Simulation summary

Experiment gives AgBiTe2 (rocksalt (B1), Fm-3m) a band gap of 0.3 eV. When AgBiTe2 (R3m) is calculated with GW (G0W0 from HSE06), the computed band gap is 0.86 eV.
When monoclinic (O2)Bi2F7 (C2/m) is calculated with r²SCAN+rVV10, the average Bader charge of Bi is 2.39 e, the average Bader charge of O is 0.09 e and the average Bader charge of F is -0.71 e.
When trigonal SrYb(OH)2Br2 (P3m1) is calculated with DFT (r2SCAN), the number of electrons in occupied 5d states per Yb atom is 0.9, the occupied Yb 5d band centre relative to the VBM is -6.34 eV, the number of electrons in occupied 4f states per Yb atom is 13.9, the occupied Yb 4f band centre relative to the VBM is -0.08 eV, the number of electrons in occupied 2p states per O atom is 5.1 and the occupied O 2p band centre relative to the VBM is -6.83 eV.
When triclinic Fe6O5F7 (P1) is calculated with r²SCAN+U, the Pugh's ratio B/G is 2.48, the longitudinal sound velocity is 7.03 km/s, the transverse sound velocity is 3.60 km/s, the Debye sound velocity vD is 4.03 km/s, the Debye characteristic temperature is 537 K and the amorphous limit of the lattice thermal conductivity is 1.6 W/m-K.
We ran r²SCAN+rVV10 on the TeO2 (101) (P41212)/BaSnO3 (100) (Pm-3m) interface and found that its work of separation per unit area is 1.26 J m-2, its minimum atom–atom distance between film and substrate is 2.05 angstrom and its interface dipole is 0.202 eV.
When orthorhombic CsTmZnSe3 (Cmcm) (at 600 K) is calculated with r²SCAN+rVV10, the median free path of the heat carriers is 7.1 nm, the median vg of heat-carrying phonons is 1.5 km/s and the κ-weighted median phonon relaxation time is 4.8 ps.
We ran DFT (r2SCAN) on the (100) surface of RbIn4 (I4/mmm) and found that its surface energy is 0.45 J m-2.
When ScIr2CuB2 (Cmmm) is calculated with MS0 (remark: doubtful: it includes the strain energy of another functional's geometry), the formation energy is -0.40 eV/atom.